First-principles data

orthorhombic Mg2BiN3 (space group #36) by r2SCAN+D3(BJ) → cell volume V 341.3 Å³, number of atoms in the cell 24, volume per atom 14.22 Å³
tetragonal HfCd2In (space group #123) by r2SCAN meta-GGA → cell volume V 83.60 Å³, number of formula units Z 1, volume per atom 20.90 Å³
rock-salt AgCl (space group #225) by GGA-PBE → cell volume V (8 atoms) 176.1 Å³, volume per atom 22.02 Å³
gray As (space group R-3m) by r2SCAN meta-GGA (remark: it relaxed far from the starting structure) → cell volume V (hexagonal axes, 6 atoms) 170.6 Å³